Calculated properties

Nb5Ta5Si6 (Cm, no. 8) / r2SCAN meta-GGA / rigidity modulus: 118 GPa / tensile modulus: 298 GPa / Poisson coefficient: 0.27 / density: 10 g/cm3 / inverse volume compressibility: 211 GPa / Ranganathan–Ostoja-Starzewski anisotropy index: 0.17
K2S3O6 (Pnma) / r2SCAN meta-GGA / rigidity modulus: 8.7 GPa / tensile modulus: 22.6 GPa / Poisson coefficient: 0.30 / density: 2.34 g/cm3 / inverse volume compressibility: 17.9 GPa / Ranganathan–Ostoja-Starzewski anisotropy index: 0.54 [lab value: density 2.304 g/cm³ (orthorhombic)]